| formula | space group | case | functional | remark | result |
|---|---|---|---|---|---|
| Li2CoAlO4 | C2/m | - | r²SCAN with spin–orbit coupling | - | hole-band spin splitting 0.00 meV; valence-band spin-splitting coefficient α 0.00 eV Å; energy separation of the spin-split conduction bands 0.00 meV; SOC-induced spin-splitting parameter α (conduction band) 0.00 eV Å |
| NbGa | Cmcm | -1% (010) biaxial strain | r2SCAN | - | lowest optical phonon frequency at Γ (imaginary shown as negative) 94.22 cm^-1 |
| Sc6P2OS3 | C2/m | - | r2SCAN | - | absorptive part of the interband relative permittivity at 3 eV 5.2; absorptive part of the interband relative permittivity at 5 eV 6.9 |
| C18H18N6O12 | P-1 | - | r²SCAN+rVV10 | - | energy above the hull (EAH) 423 meV/atom; cohesive energy Ec 4.79 eV per atom; mass per unit volume 1.62 g/cc |
| brannerite-type CdV2O6 | C2/m | holes | HSE06 with spin–orbit coupling | - | maximum power factor per unit relaxation time (PF/τ) at room temperature 14 ×10¹⁰ W/(m K² s); maximum power factor per unit relaxation time (PF/τ) at 600 K 36 ×10¹⁰ W/(m K² s); maximum power factor per unit relaxation time (PF/τ) at 900 K 51 ×10¹⁰ W/(m K² s) |
| (SbxCr1−x)2S3 (x = 0.9585) | Pnma | configurationally random alloy | r²SCAN+rVV10 | - | mixing energy 10.3 meV/atom; regular-solution interaction parameter 0.644 eV per shared site; spin magnetisation per atom 0.05 Bohr magnetons per atom; mass per unit volume 4.55 g/cc; volume in excess of the Vegard's law prediction -0.3 % |
| HfBi | Pmmn | - | r²SCAN+rVV10 | - | ħω_p (intraband, unscreened) 4.65 eV; smallest principal Drude plasma energy ħω_p 2.15 eV; energy of the lowest-lying plasmon 16.69 eV; solar absorptivity of the opaque material 50 %; VLT (10 nm film) 27 %; spectral width of the hyperbolic regime 0.77 eV |
| C28H18Cl6 | P-1 | - | r²SCAN+rVV10 shifted to the HSE06 gap | - | refractive index in the long-wavelength limit 1.81; high-frequency dielectric constant 3.29; real refractive index (589 nm) 1.86; double refraction at long wavelengths 0.187; birefringence at a wavelength of 589 nm 0.211; constringence 24 |
| CoN2F2 | P-3m1 | - | r²SCAN+rVV10 | - | ω_max 2413 cm^-1; arithmetic mean of the phonon frequencies 360 cm^-1; Debye temperature from the mean phonon frequency 691 K; maximum phonon gap width Δω_max 1953 cm^-1; ZPE 67.0 meV/atom; specific heat at constant volume at 298 K 0.835 kJ/(kg K) |
| WMo2 | I4/mmm | - | r2SCAN | - | shortest Mo–Mo distance 2.73 Å; distance between the nearest tungsten and molybdenum atoms 2.73 Å |
| LaCuSi | P6_3/mmc | - | r2SCAN | - | 5d-projected electron count per La site in the occupied bands 2.1; occupied La 5d band center relative to the Fermi level -2.48 eV; 4f-projected electron count per La site in the occupied bands 0.2; occupied La 4f band center relative to the Fermi level -1.69 eV; 3d-projected electron count per Cu site in the occupied bands 9.7; occupied Cu 3d band center relative to the Fermi level -3.34 eV |
| cubic MgSe(100)/cubic ZnS(100) | - | - | r²SCAN+rVV10 with HSE06 band edges | - | band offset VBM(MgSe) − VBM(ZnS) 0.360 eV; band offset CBM(MgSe) − CBM(ZnS) -0.507 eV |
| Sr3Al2SnSi | Imm2 | - | r2SCAN | - | volume per atom 29.9 Å^3/atom |
| perovskite GdScO3(100)/tetragonal CuInS2(110) interface | - | - | r²SCAN+rVV10 | - | interface separation energy 1.14 J/m^2; minimum atom–atom distance between film and substrate 2.06 Å; potential step due to the interface dipole -1.12 eV |
| PbHfO3/SrZrxSn1−xO3 (x = 0.75) heterostructure, pseudomorphic on PbHfO3(001) | - | - | a dielectric-dependent hybrid with spin–orbit coupling | this method failed a lab check: barrier for electrons | band offset CBM(SrZr0.75Sn0.25O3) − CBM(PbHfO3) 1.410 eV |
| Sr2Cu3O5 | Cmmm | at 600 K | r2SCAN | - | third-order force as a percentage of the second-order force for classical thermal displacements 26; percent 4-phonon contribution to τ⁻¹ of heat-carrying phonons 12; percentage contribution of tunneling to thermal conductivity 15 |